Computed values

Q: What does r²SCAN give for La3Ni4Al7 in C2/m, monoclinic?
A: The reflectance (450 nm) is 52 %, the reflectance (550 nm) is 55 %, the reflectance (633 nm) is 60 % and the reflectance (650 nm) is 60 %.

Task: estimate the r²SCAN result for Zr6Rh2N in C2/m, monoclinic.
Answer: reflectance (450 nm) 51 %, reflectance (550 nm) 56 %, reflectance (633 nm) 58 % and reflectance (650 nm) 58 %

Q: What does r²SCAN give for YMg2Au2Zn2 in R-3m?
A: The reflectance (450 nm) is 46 %, the reflectance (550 nm) is 49 %, the reflectance (633 nm) is 74 % and the reflectance (650 nm) is 75 %.

Task: estimate the r2SCAN+rVV10 result for CuGeSe3 in P2_1/m, monoclinic.
Answer: reflectance (450 nm) 26 %, reflectance (550 nm) 30 %, reflectance (633 nm) 31 % and reflectance (650 nm) 31 %

Q: What does r²SCAN give for Ir3Ga2B in Pmm2?
A: The reflectance (450 nm) is 45 %, the reflectance (550 nm) is 46 %, the reflectance (633 nm) is 46 % and the reflectance (650 nm) is 46 %.

Task: estimate the r²SCAN result for Ba5Ga5Sb in P-6m2, hexagonal.
Answer: reflectance (450 nm) 48 %, reflectance (550 nm) 47 %, reflectance (633 nm) 51 % and reflectance (650 nm) 52 %

Q: What does r²SCAN give for Pd3CuZn12 in P4/mmm?
A: The reflectance (450 nm) is 61 %, the reflectance (550 nm) is 67 %, the reflectance (633 nm) is 69 % and the reflectance (650 nm) is 70 %.

Task: estimate the r²SCAN result for PdAuGa4 in I4_1/amd, tetragonal.
Answer: reflectance (450 nm) 64 %, reflectance (550 nm) 55 %, reflectance (633 nm) 66 % and reflectance (650 nm) 68 %

Q: What does r²SCAN give for PtAlGe in F-43m, cubic?
A: The reflectance (450 nm) is 37 %, the reflectance (550 nm) is 39 %, the reflectance (633 nm) is 53 % and the reflectance (650 nm) is 57 %.

Q: What does r²SCAN give for Ba2Rh3PdSb4 in P-4m2, tetragonal?
A: The reflectance (450 nm) is 32 %, the reflectance (550 nm) is 44 %, the reflectance (633 nm) is 47 % and the reflectance (650 nm) is 48 %.

Task: estimate the r²SCAN result for CaNiSi2 in Cmcm, orthorhombic.
Answer: reflectance (450 nm) 37 %, reflectance (550 nm) 39 %, reflectance (633 nm) 44 % and reflectance (650 nm) 45 %

Q: What does r²SCAN give for LaCo3 in R-3m, rhombohedral?
A: The reflectance (450 nm) is 57 %, the reflectance (550 nm) is 57 %, the reflectance (633 nm) is 54 % and the reflectance (650 nm) is 54 %.

Q: What does r²SCAN give for 6H-BaRuO3 in P63/mmc?
A: The reflectance (450 nm) is 18 %, the reflectance (550 nm) is 16 %, the reflectance (633 nm) is 10 % and the reflectance (650 nm) is 10 %.

Task: estimate the r²SCAN result for Sr3Pt7Au2 in R-3m, rhombohedral.
Answer: reflectance (450 nm) 53 %, reflectance (550 nm) 60 %, reflectance (633 nm) 61 % and reflectance (650 nm) 61 %

Q: What does r²SCAN give for Ca3PdPt8 in R-3m, rhombohedral?
A: The reflectance (450 nm) is 54 %, the reflectance (550 nm) is 63 %, the reflectance (633 nm) is 64 % and the reflectance (650 nm) is 65 %.

Task: estimate the r²SCAN result for LaIrP in P213.
Answer: reflectance (450 nm) 46 %, reflectance (550 nm) 53 %, reflectance (633 nm) 53 % and reflectance (650 nm) 53 %

Task: estimate the r²SCAN result for Mg6In2N in P4/mmm, tetragonal.
Answer: reflectance (450 nm) 62 %, reflectance (550 nm) 66 %, reflectance (633 nm) 63 % and reflectance (650 nm) 63 %

Task: estimate the r²SCAN result for V3RhIr2 in P4/mmm, tetragonal.
Answer: reflectance (450 nm) 64 %, reflectance (550 nm) 64 %, reflectance (633 nm) 61 % and reflectance (650 nm) 61 %

Q: What does r²SCAN give for MoMn2GaN in P4/mmm, tetragonal?
A: The reflectance (450 nm) is 50 %, the reflectance (550 nm) is 52 %, the reflectance (633 nm) is 54 % and the reflectance (650 nm) is 54 %.

Task: estimate the r2SCAN+rVV10 result for BaRhSb2 in Cmcm, orthorhombic.
Answer: reflectance (450 nm) 40 %, reflectance (550 nm) 44 %, reflectance (633 nm) 46 % and reflectance (650 nm) 47 %

Task: estimate the r²SCAN result for Ti2CrB6 in P6/mmm, hexagonal.
Answer: reflectance (450 nm) 50 %, reflectance (550 nm) 52 %, reflectance (633 nm) 53 % and reflectance (650 nm) 54 %

Q: What does r²SCAN give for Na2MgIn in F-43m?
A: The reflectance (450 nm) is 71 %, the reflectance (550 nm) is 70 %, the reflectance (633 nm) is 71 % and the reflectance (650 nm) is 68 %.

Task: estimate the r²SCAN result for Y2CuZn in Fm-3m, cubic.
Answer: reflectance (450 nm) 37 %, reflectance (550 nm) 43 %, reflectance (633 nm) 47 % and reflectance (650 nm) 47 %

Task: estimate the r²SCAN result for LaY4Se5 in C2/m.
Answer: reflectance (450 nm) 17 %, reflectance (550 nm) 49 %, reflectance (633 nm) 66 % and reflectance (650 nm) 69 %

Q: What does r²SCAN give for Au3In2Sn in P2_1/m, monoclinic?
A: The reflectance (450 nm) is 83 %, the reflectance (550 nm) is 83 %, the reflectance (633 nm) is 82 % and the reflectance (650 nm) is 83 %.

Q: What does r²SCAN give for Sc4SnC2As in P-6m2, hexagonal?
A: The reflectance (450 nm) is 43 %, the reflectance (550 nm) is 57 %, the reflectance (633 nm) is 52 % and the reflectance (650 nm) is 51 %.

Q: What does r2SCAN+rVV10 give for Y6Sb3AsSe2 in C2/m, monoclinic?
A: The reflectance (450 nm) is 34 %, the reflectance (550 nm) is 33 %, the reflectance (633 nm) is 31 % and the reflectance (650 nm) is 30 %.

Q: What does r²SCAN give for Mg2Ag2Zn3 in C2/m, monoclinic?
A: The reflectance (450 nm) is 70 %, the reflectance (550 nm) is 70 %, the reflectance (633 nm) is 74 % and the reflectance (650 nm) is 74 %.

Q: What does r²SCAN give for VMo5 in Cmmm, orthorhombic?
A: The reflectance (450 nm) is 58 %, the reflectance (550 nm) is 59 %, the reflectance (633 nm) is 60 % and the reflectance (650 nm) is 60 %.

Task: estimate the r²SCAN result for Au2NiAl in P4/mmm, tetragonal.
Answer: reflectance (450 nm) 59 %, reflectance (550 nm) 58 %, reflectance (633 nm) 49 % and reflectance (650 nm) 49 %

Q: What does r²SCAN give for Sc2In in P-62m, hexagonal?
A: The reflectance (450 nm) is 45 %, the reflectance (550 nm) is 49 %, the reflectance (633 nm) is 54 % and the reflectance (650 nm) is 55 %.

Q: What does r2SCAN+rVV10 give for lead monotelluride in Pm-3m, cubic?
A: The reflectance (450 nm) is 62 %, the reflectance (550 nm) is 62 %, the reflectance (633 nm) is 59 % and the reflectance (650 nm) is 57 %.